At the r²SCAN+rVV10 level, C12H20N2OSi (space group P21, No. 4) shows an electrons per atom (filled shells, N 2p) of 3.1, a band centre from the valence band top (filled shells, N 2p) of -3.90 eV, an electrons per atom (filled shells, H 1s) of 0.7, a band centre from the valence band top (filled shells, H 1s) of -5.09 eV, an electrons per atom (filled shells, Si 3p) of 1.5 and a band centre from the valence band top (filled shells, Si 3p) of -4.13 eV.
According to r²SCAN+rVV10, BaSr2Te3 (space group P-3m1, No. 164) has an electrons per atom (filled shells, Ba 5p) of 6.0, a band centre from the valence band top (filled shells, Ba 5p) of -12.65 eV, an electrons per atom (filled shells, Te 5s) of 1.8, a band centre from the valence band top (filled shells, Te 5s) of -9.59 eV, an electrons per atom (filled shells, Te 5p) of 5.4 and a band centre from the valence band top (filled shells, Te 5p) of -1.19 eV.
At the r2SCAN level, Zr2FeIn (space group P4/mmm, No. 123) shows an electrons per atom (filled shells, In 5p) of 2.4 and a band centre from the Fermi level (filled shells, In 5p) of -2.72 eV.
At the r²SCAN+U level, NaCu2CoF6 (space group P1, No. 1) shows an electrons per atom (filled shells, Cu 3d) of 9.5, a band centre from the Fermi level (filled shells, Cu 3d) of -1.71 eV, an electrons per atom (filled shells, Co 3d) of 7.1, a band centre from the Fermi level (filled shells, Co 3d) of -4.34 eV, an electrons per atom (filled shells, F 2p) of 5.7 and a band centre from the Fermi level (filled shells, F 2p) of -6.13 eV.
According to r2SCAN, Y8PtGa2 (space group C2/m, No. 12) has an electrons per atom (filled shells, Y 4d) of 2.0, a band centre from the Fermi level (filled shells, Y 4d) of -1.44 eV, an electrons per atom (filled shells, Pt 5d) of 8.9, a band centre from the Fermi level (filled shells, Pt 5d) of -3.86 eV, an electrons per atom (filled shells, Ga 4s) of 1.2 and a band centre from the Fermi level (filled shells, Ga 4s) of -6.30 eV.
At the r2SCAN level, CsRbNbF6 (space group P-31c, No. 163) shows an electrons per atom (filled shells, Cs 5p) of 6.0, a band centre from the valence band top (filled shells, Cs 5p) of -9.39 eV, an electrons per atom (filled shells, Rb 4p) of 6.0, a band centre from the valence band top (filled shells, Rb 4p) of -11.87 eV, an electrons per atom (filled shells, Nb 4d) of 2.5 and a band centre from the valence band top (filled shells, Nb 4d) of -5.64 eV.
At the r2SCAN level, Sc12AgAl3 (space group P4/mmm, No. 123) shows an electrons per atom (filled shells, Sc 3d) of 1.9, a band centre from the Fermi level (filled shells, Sc 3d) of -1.03 eV, an electrons per atom (filled shells, Ag 4d) of 9.7, a band centre from the Fermi level (filled shells, Ag 4d) of -4.84 eV, an electrons per atom (filled shells, Al 3p) of 2.8 and a band centre from the Fermi level (filled shells, Al 3p) of -1.80 eV.
According to r²SCAN+rVV10, Tl3MnSn2Se6 (space group C2/m, No. 12) has an electrons per atom (filled shells, Tl 6s) of 1.9, a band centre from the Fermi level (filled shells, Tl 6s) of -5.29 eV, an electrons per atom (filled shells, Tl 6p) of 1.0, an electrons per atom (filled shells, Mn 3d) of 5.3, a band centre from the Fermi level (filled shells, Mn 3d) of -3.30 eV and an electrons per atom (filled shells, Sn 5s) of 1.4.
According to r2SCAN, ZrNiRhZn (space group F-43m, No. 216) has an electrons per atom (filled shells, Zn 3d) of 10 and a band centre from the Fermi level (filled shells, Zn 3d) of -7.24 eV.
According to r2SCAN, delafossite CuGaO2 (space group R-3m) has an electrons per atom (filled shells, Cu 3d) of 9.6, a band centre from the valence band top (filled shells, Cu 3d) of -1.58 eV, an electrons per atom (filled shells, Ga 4s) of 0.5, a band centre from the valence band top (filled shells, Ga 4s) of -7.71 eV, an electrons per atom (filled shells, Ga 4p) of 0.7 and a band centre from the valence band top (filled shells, Ga 4p) of -5.66 eV.
According to r2SCAN, BiAsO4 (space group I41/a, No. 88) has an electrons per atom (filled shells, As 4p) of 1.2, a band centre from the valence band top (filled shells, As 4p) of -5.06 eV, an electrons per atom (filled shells, O 2p) of 5.0 and a band centre from the valence band top (filled shells, O 2p) of -2.78 eV.
At the r2SCAN level, TiZnGa2 (space group P4/mmm, No. 123) shows an electrons per atom (filled shells, Ti 3d) of 3.2, a band centre from the Fermi level (filled shells, Ti 3d) of -2.00 eV, an electrons per atom (filled shells, Zn 3d) of 9.9, a band centre from the Fermi level (filled shells, Zn 3d) of -7.98 eV, an electrons per atom (filled shells, Ga 4s) of 1.2 and a band centre from the Fermi level (filled shells, Ga 4s) of -7.23 eV.
At the r²SCAN+U level, TaVO4 (space group P2/c, No. 13) shows an electrons per atom (filled shells, Ta 5d) of 2.3, a band centre from the valence band top (filled shells, Ta 5d) of -5.39 eV, an electrons per atom (filled shells, V 3d) of 3.0, a band centre from the valence band top (filled shells, V 3d) of -2.14 eV, an electrons per atom (filled shells, O 2p) of 4.9 and a band centre from the valence band top (filled shells, O 2p) of -4.14 eV.
At the r²SCAN+U level, MgCoFe2Ti3(PO4)6 (space group P1, No. 1) shows an electrons per atom (filled shells, Co 3d) of 7.2, a band centre from the valence band top (filled shells, Co 3d) of -3.99 eV, an electrons per atom (filled shells, Fe 3d) of 6.2, a band centre from the valence band top (filled shells, Fe 3d) of -4.65 eV, an electrons per atom (filled shells, Ti 3d) of 2.0 and a band centre from the valence band top (filled shells, Ti 3d) of -4.64 eV.
According to r²SCAN+rVV10, C6H9AsO6 (space group R3c, No. 161) has an electrons per atom (filled shells, C 2p) of 2.5, a band centre from the valence band top (filled shells, C 2p) of -4.32 eV, an electrons per atom (filled shells, H 1s) of 0.6, a band centre from the valence band top (filled shells, H 1s) of -4.08 eV, an electrons per atom (filled shells, As 4s) of 1.6 and a band centre from the valence band top (filled shells, As 4s) of -7.40 eV.
At the r²SCAN+rVV10 level, C13H10N4S (space group C2/c) shows an electrons per atom (filled shells, S 3p) of 4.5 and a band centre from the valence band top (filled shells, S 3p) of -1.10 eV.